Calculations on Y2HfO5 (Cmcm) with HSE06 yield a calculated least direct gap of 5.94 eV and a calculated band gap with spin-orbit coupling of 5.79 eV.
Calculations on Sr2EuS3 (P-3m1) with r2SCAN+rVV10 yield a magnetic moment of 1.17 μB/atom.